Within hybrid DFT (HSE06), GeS2 (Fdd2) (remark: doubtful: it relaxed to a cell whose proportions differ from the given one's by over 8%) is found to have a cell volume (72 atoms) of 2077 Å³ and a volume per atom of 28.85 Å³.
BaTeO3 (P21/m) was studied in hybrid DFT (HSE06), where its cell volume (Z = 2) equals 188.7 Å³.
In3GaSe3S (Pm) was studied in rVV10, where its cell volume equals 457.0 Å³ and its number of formula units Z equals 2.
Within MACE-MPA-0 (machine-learned potential), Np3Se4 (I-43d) is found to have a cell volume of 655.7 Å³ and a number of atoms in the cell of 28.
Within DFT (PBE), AgCl (F-43m) is found to have a cell volume (Z = 4) of 221.7 Å³.
Within r2SCAN+rVV10, Ge2BiGaSe5 (P3m1) is found to have a cell volume of 218.6 Å³, a number of formula units Z of 1 and a volume per atom of 24.29 Å³.
Within DFT (PBE), K (R-3m) is found to have a cell volume (hexagonal axes, 9 atoms) of 664.3 Å³.
Within DFT (r2SCAN), Ag7Cu2 (P-1) is found to have a cell volume of 144.5 Å³ and a number of formula units Z of 1.